According to r2SCAN, Cu2GeS3 (space group Imm2) (at 10 GPa) has a longest distance from S to its first shell of neighbours of 2.285 Å and a change in volume of -9.218 %.